r²SCAN+rVV10 with HSE06 band edges run on cubic CdS(100)/chalcopyrite MgGeP2(001) heterojunction (remark: not checked against measurements) finished: valence offset (film less substrate) = -0.50 eV, conduction offset (film less substrate) = -0.48 eV
r²SCAN+rVV10 with HSE06 band edges run on zinc-blende BeTe(110)/cubic SrTiO3(100) heterojunction, fit 4 finished: valence offset (film less substrate) = 2.82 eV, conduction offset (film less substrate) = 1.87 eV
r²SCAN+rVV10 with HSE06 band edges run on tetragonal Ca2ZnN2(001)/tetragonal BaHfN2(001) heterojunction finished: valence offset (film less substrate) = -0.12 eV, conduction offset (film less substrate) = -0.66 eV
r²SCAN+rVV10 with HSE06 band edges run on tetragonal LaOBr(001)/cubic GaAs(110) heterojunction finished: valence offset (film less substrate) = -2.52 eV, conduction offset (film less substrate) = 1.20 eV